{"compound": "defect chalcopyrite Al2ZnTe4", "method": "r2SCAN and r2SCAN+rVV10", "remark": "signs depend on the cell's orientation", "r41 (ionic) [pm/V]": -0.23, "r63 (ionic) [pm/V]": -0.10, "r51 (ionic) [pm/V]": 0.06, "r13 (ionic) [pm/V]": -0.03}
{"compound": "CrCeRb2O4", "space_group": "P-3m1", "method": "r2SCAN+U", "saturation magnetisation μ_0M_s [T]": 0.36, "degree of spin polarisation at the Fermi energy [%]": 100}
{"compound": "Co2CaSiO6", "space_group": "C2/m", "method": "r2SCAN+rVV10", "shear modulus [GPa]": 85, "Young's modulus (Y) [GPa]": 213}
{"compound": "GaV2B", "space_group": "P63/mmc", "method": "HSE", "computed band gap [eV]": 0.0}
{"compound": "InNb8", "space_group": "I4/mmm", "method": "r²SCAN", "unscreened Drude plasma energy [eV]": 4.47, "lowest bare plasma energy over all polarisations [eV]": 3.47, "lowest bulk plasmon energy [eV]": 11.20, "−ε_1/ε_2 at 633 nm": 0.33, "percentage of solar radiation absorbed by an opaque slab [%]": 34, "fraction of daylight transmitted by a 10-nm-thick film [%]": 20}
{"compound": "NaHf4S7", "space_group": "R3m", "method": "r2SCAN+rVV10", "ΔE_f [eV/atom]": -1.7}
{"compound": "AlGaRh2Ni2Ti2", "space_group": "P-4m2", "method": "r²SCAN", "ħω_p [eV]": 1.89, "rms Fermi velocity ⟨v_F²⟩^(1/2) [×10⁵ m/s]": 2.54, "bulk resistivity × electron mean free path [×10⁻¹⁶ Ω m²]": 37.8, "ħω_p,min [eV]": 1.68, "maximum Drude plasma frequency [eV]": 2.25, "ρλ along the most favorable axis [×10⁻¹⁶ Ω m²]": 28.3}
{"compound": "a-HfO2 with a crystalline AlTc overlayer", "method": "r2SCAN with HSE06 band edges", "remark": "a learned potential made the glass; doubtful", "Schottky barrier to the valence band [eV]": 3.876}